Calculated properties

1. perovskite BaSnO$_{3}$, Ba 3d5/2 photoelectron line: HSE06 hybrid DFT core-electron binding energy (CEBE) measured from the VB top 772.87 eV
2. Ca$_{3}$WO$_{6}$ (P2$_{1}$/c), O 1s photoelectron line, reference: IrO2, in space group 136: r2SCAN meta-GGA core-electron binding energy (CEBE) measured from the VB top 527.68 eV, core-level shift -2.32 eV, initial-state core-level shift -3.84 eV, screening contribution to ΔE$_{B}$ 1.52 eV
3. La$_{3}$NbO$_{7}$ (Cmcm), O 1s photoelectron line: HSE06 hybrid DFT core-electron binding energy (CEBE) measured from the VB top 526.18 eV
4. weberite-type La$_{3}$TaO$_{7}$ (Cmcm), Ta 4f photoelectron line, reference: tantalum, in space group 229: r2SCAN meta-GGA core-electron binding energy (CEBE) measured from the VB top 23.49 eV, core-level shift 1.89 eV, initial-state core-level shift 0.07 eV, screening contribution to ΔE$_{B}$ 1.82 eV
5. CaV$_{4}$O$_{9}$ (P4/n), O 1s photoelectron line: r2SCAN+U core-electron binding energy (CEBE) measured from the VB top 529.69 eV
6. La2SiO5 (P21/c), O 1s core level, reference: IrO2, in space group 136: r2SCAN meta-GGA core-electron binding energy (CEBE) measured from the VB top 528.00 eV, core-level shift -2.00 eV, initial-state core-level shift -3.96 eV, screening contribution to ΔE$_{B}$ 1.95 eV
7. SrSnO$_{3}$ (Imma), Sr 3d5/2 photoelectron line: HSE06 hybrid DFT core-electron binding energy (CEBE) measured from the VB top 129.45 eV
8. CaV2O5 (Pmmn), O 1s core level: HSE06 hybrid DFT core-electron binding energy (CEBE) measured from the VB top 528.19 eV
9. CaNi4O8 (R-3m), O 1s core level: r2SCAN+U core-electron binding energy (CEBE) measured from the VB top 528.86 eV
10. InO (I4/mmm), In 3d5/2 core level: HSE06 hybrid DFT core-electron binding energy (CEBE) measured from the VB top 440.76 eV
11. MgZnO2 (Pmc21), O 1s core level, reference: IrO2, in space group 136: r2SCAN meta-GGA core-electron binding energy (CEBE) measured from the VB top 528.41 eV, core-level shift -1.59 eV, initial-state core-level shift -3.56 eV, screening contribution to ΔE$_{B}$ 1.96 eV
12. R-Nb$_{2}$O$_{5}$, Nb 3d photoelectron line, reference: niobium, in space group 229: r2SCAN meta-GGA core-electron binding energy (CEBE) measured from the VB top 204.97 eV, core-level shift 2.67 eV, initial-state core-level shift 0.77 eV, screening contribution to ΔE$_{B}$ 1.89 eV
13. Cu2CdSiSe2S2 (C2), Si 2p3/2 core level: HSE06 hybrid DFT core-electron binding energy (CEBE) measured from the VB top 100.58 eV
14. AgAlS2 (P3m1), Ag 3d core level, reference: silver, in space group 225: r2SCAN meta-GGA core-electron binding energy (CEBE) measured from the VB top 367.37 eV, core-level shift -0.93 eV, initial-state core-level shift -1.87 eV, screening contribution to ΔE$_{B}$ 0.94 eV
15. zavaritskite (BiOF), O 1s photoelectron line, reference: IrO2, in space group 136: r2SCAN meta-GGA core-electron binding energy (CEBE) measured from the VB top 527.95 eV, core-level shift -2.05 eV, initial-state core-level shift -3.06 eV, screening contribution to ΔE$_{B}$ 1.01 eV
16. InAl7N8 (Cm), Al 2p core level, reference: aluminium, in space group 225: r2SCAN meta-GGA core-electron binding energy (CEBE) measured from the VB top 71.55 eV, core-level shift -1.15 eV, initial-state core-level shift -2.96 eV, screening contribution to ΔE$_{B}$ 1.80 eV